Within r2SCAN with HSE06 band edges, Zn on Ga's site in MgGa4O7 in C2/c (site 8f at 0.12 0.44 0.71) is found to have a zero phonon line (electron capture at charge 0) of 2.84 eV, a relaxation energy (electron capture at charge 0) of 1.05 eV, a mean phonon energy (electron capture at charge 0) of 57 meV, a lower bound on the Huang Rhys factor (electron capture at charge 0) of 18.5, a classical barrier to nonradiative capture (electron capture at charge 0) of 0.76 eV and an emission peak if radiative (electron capture at charge 0) of 1.79 eV.